LiLa2AuO2TeS (Pm) (2 + 2 superlattice) was studied in GGA-PBEsol, where its density equals 7.256 g cm⁻³, its nearest-neighbor distance averaged over all atoms equals 2.439 Å, its a equals 8.237 Å, its lattice parameter b equals 4.120 Å, its cell parameter along the c axis equals 9.082 Å and its angle between the a and c axes of the conventional cell equals 90.38 °.

GaSeCl (Pnnm, no. 58) was studied in r²SCAN+rVV10, where its formation energy relative to the convex hull equals 0.0 meV per atom, its cohesive energy of the solid equals 3.39 eV per atom and its density equals 4.07 g cm⁻³. Experiment gives GaSeCl (phase not stated) a density of 3.54 g/cm³.

Within r²SCAN+U+rVV10, CsMn₂SnBr₈ (P-3, no. 147) is found to have an electric field gradient V_zz at Cs of 3.09 ×10²¹ V/m², an EFG asymmetry parameter η at the Cs site of 0.00, an abs(C_Q) for Cs of 0.257 MHz, a highest pure quadrupole resonance frequency of cesium of 0.055 MHz, an electric field gradient V_zz at Mn of -2.72 ×10²¹ V/m² and an EFG asymmetry parameter η at the Mn site of 0.00.

Within r²SCAN with HSE06 band edges, C on O's site in CaSe2O5 (Pbca) (site 8c at 0.21 0.21 0.01, in the growth that favours it most) (remark: further charges may be stable) is found to have a defect formation energy ΔH_D,q (q = -2, E_F = E_V) of 11.93 eV.

Within r²SCAN with HSE06 band edges, an Ag vacancy in Ag₂GaAlO₄ (P-3m1, no. 164) (host decomposition products as atomic reservoirs) is found to have a defect formation energy at mid-gap of 1.07 eV.

Within r²SCAN+rVV10, K₃MgBr₆ (Cmc2₁, no. 36) is found to have a DOS at the Fermi level of 0.062 per eV per atom.

LaAuGa4 (P21/m) was studied in r²SCAN, where its elastic stiffness constant C46 equals 0.1 GPa.

GeBi₆Te₁₀ (R-3m, no. 166) (ε_biax = -1.2% in the (0001) plane) was studied in HSE06+D3(BJ), where its calculated lowest direct bandgap equals 1.055 eV.

AgInSn (R3m, no. 160) was studied in GGA-PBEsol, where its density of states within about 0.2 eV of the Fermi energy equals 0.426 states/eV per atom and its mean Fermi speed equals 10.49 10⁵ m/s.

V₂Sb (I4/mmm, no. 139) was studied in r²SCAN, for its lowest face, where its γ_s equals 0.60 J/m² and its workfunction ϕ equals 4.26 eV.

ordered Ge₀.₂₅Si₀.₇₅O₂ (P3₂21, no. 154) was studied in r²SCAN, where its elastic stiffness constant C11 equals 79.4 GPa, its elastic stiffness constant C12 equals 16.2 GPa, its elastic stiffness constant C13 equals 19.4 GPa, its elastic stiffness constant C33 equals 110 GPa, its elastic stiffness constant C44 equals 53.2 GPa and its elastic stiffness constant C14 equals 11.5 GPa.

Within HSE, La₃O₃(PO₄) (C2/m, no. 12) is found to have a calculated band-gap energy of 5.57 eV.

KRbCrH₅ (Pmmm, no. 47) was studied in r²SCAN (remark: not the ground state), where its heat of formation equals -0.24 eV per atom.

Within r²SCAN+U shifted to the HSE06 gap, RbKUCl₆ (P-31c, no. 163) is found to have an ordinary index n_o at 589 nm (E ⊥ c) of 1.61 and a n (E ∥ c, λ = 589 nm) of 1.60.

TaCoSi (Pnma, no. 62) was studied in HSE06 + SOC, where its intrinsic conductivity normalised by the relaxation time τ at room temperature equals 57 ×10¹⁸ per Ω m s, its intrinsic conductivity normalised by the relaxation time τ at 600 K equals 61 ×10¹⁸ per Ω m s and its intrinsic conductivity normalised by the relaxation time τ at 900 K equals 66 ×10¹⁸ per Ω m s.

the rhombohedral Ge₄As₂Te₇(0001)/zircon-type TbVO₄(100) interface was studied in r²SCAN+rVV10, where its W_sep equals 0.329 J/m², its shortest film–substrate distance equals 3.12 Å and its dipole potential step across the interface equals -0.143 eV.